DFT results

Q: What does r2SCAN give for Ba1 In2 Pt2 [P4/nmm, No. 129]?
A: The maximum ρλ over the transport axes is 40.9 ×10⁻¹⁶ Ω m².

Task: estimate the HSE06 result for substitutional Ti on the Hf site complexed with interstitial F in monoclinic hafnium dioxide [P2₁/c, No. 14] (remark: Ti_Hf–F_i can rearrange into a lower defect).
Answer: double acceptor level (2-/1-) above Ev 3.94 eV, double acceptor level (2-/1-) below Ec 1.75 eV, triple acceptor level (3-/2-) above Ev 5.43 eV and triple acceptor level (3-/2-) below Ec 0.25 eV

Task: estimate the r2SCAN result for F5 Pd1 Tl2 [P4/mmm, No. 123].
Answer: closest Pd–F contact distance 1.96 Å and closest Tl–F contact distance 3.00 Å

Q: What does r2SCAN give for N on O's site next to Ti on In's site in bixbyite In2O3 [Ia-3]?
A: The triple donor level (2+/3+) above Ev is 0.30 eV and the transition level (0/2+) above Ev is 0.96 eV.

Task: estimate the r2SCAN+SOC result for Al2 Mn1 Te4 [P4̄2m, No. 111].
Answer: magnetocrystalline anisotropy energy per unit volume -0.17 MJ/m³ and magnetic anisotropy ΔE -0.23 meV per magnetic atom

Task: estimate the HSE06+SOC result for Ba2 Ge1 [Pnma, No. 62].
Answer: S_undoped(300 K) -62 μV K⁻¹ and S_undoped(600 K) -27 μV K⁻¹

Task: estimate the r2SCAN result for HfCoPdZn [F-43m].
Answer: L* (CIELAB colour) 77, CIE 1976 a* coordinate -6, CIE 1976 b* coordinate 9 and C* (CIELAB color) 11

Q: What does r2SCAN give for Ta1 W7 [P4/mmm, No. 123]?
A: The shear elastic modulus is 146 GPa, the Young's modulus is 377 GPa, the Poisson ratio is 0.29, the ρ is 18.9 g/cm³, the modulus of hydrostatic compression is 305 GPa and the universal anisotropic index is 0.05.

Task: estimate the MACE-MPA-0 (machine-learned potential) result for simple cubic elemental bismuth.
Answer: bulk modulus B 41 GPa
Experimentally, Bi (R-3m) has a bulk modulus of 31 GPa (polycrystal).

Q: What does PBEsol give for the (101̄0) surface plane of Al1 Cu3 La2 [P6₃/mmc, No. 194] (14.4 Å slab)?
A: The workfunction is 2.39 eV.

Q: What does r2SCAN+SOC give for hole carriers in Cs2 Ge2 Hg3 S8 [P1̄, No. 2]?
A: The Seebeck coefficient S at T = 600 K and doping concentration 1e+18 cm⁻³ is 719 μV K⁻¹, the Seebeck coefficient S at T = 600 K and doping concentration 1e+19 cm⁻³ is 520 μV K⁻¹, the Seebeck coefficient S at T = 600 K and doping concentration 1e+20 cm⁻³ is 324 μV K⁻¹ and the Seebeck coefficient S at T = 600 K and doping concentration 1e+21 cm⁻³ is 138 μV K⁻¹.

Task: estimate the r2SCAN result for Ca2 Ge1 Pd6 [P3̄m1, No. 164].
Answer: average Bader charge of Ca 1.40 e, average Bader charge of Pd -0.53 e and average Bader charge of Ge 0.40 e

Task: estimate the r2SCAN+rVV10 shifted to the HSE06 gap result for CdFeCl14 [P1].
Answer: calculated onset energy in excess of the band gap Eg 0.02 eV, optical absorption edge at 10 μm⁻¹ (direct transitions only) 0.79 eV and limiting efficiency of a 0.5-micrometre-thick solar cell based on the direct absorption spectrum 22.8 %

Task: estimate the r2SCAN shifted to the HSE06 gap result for CaCu2O4 [Pbcm].
Answer: calculated onset energy in excess of the band gap Eg 0.07 eV, optical absorption edge at 10 μm⁻¹ (direct transitions only) 2.41 eV, linear absorption coefficient (direct transitions, 589 nm) 0.00 per μm and limiting efficiency of a 0.5-micrometre-thick solar cell based on the direct absorption spectrum 17.0 %

Task: estimate the HSE06 result for substitutional As on the Ge site in low-temperature germanium disulphide [Fdd2, No. 43] (Wyckoff position 8a (0, 0, 0)).
Answer: donor level (0/1+) above Ev 1.74 eV, donor level (0/1+) below Ec 1.78 eV, acceptor level (1-/0) above Ev 2.06 eV and acceptor level (1-/0) below Ec 1.47 eV

Task: estimate the PBEsol result for V3Te4 [R-3].
Answer: calculated bandgap 0.00 eV